{"compound": "Mg3NiPt2Sn3", "space_group": "Imm2", "method": "r2SCAN", "mass per unit volume [g/cc]": 8.06, "formation energy ΔEcp relative to the most competing phases [meV/atom]": 11, "cohesive energy [eV atom⁻¹]": 4.00, "Fermi-level density of states [per eV per atom]": 0.44}
{"compound": "MgO", "space_group": "Fm-3m", "system": "-2.4% biaxial strain in the (001) plane", "method": "r²SCAN+D3(BJ)", "computed minimum direct energy gap [eV]": 6.185, "experiment": "unstrained MgO (rock-salt, Fm-3m): band gap 8.0 eV (approximate value)"}
{"compound": "AlP", "space_group": "P4_2/mnm", "method": "r2SCAN", "E_f [eV atom⁻¹]": -0.67, "experiment": "AlP (F-43m): formation enthalpy -39.8 kcal/mol, or -0.863 eV/atom (298 K)"}
{"compound": "LiSr2CuH6", "space_group": "Pm-3m", "method": "r2SCAN", "E_f [eV atom⁻¹]": -0.49}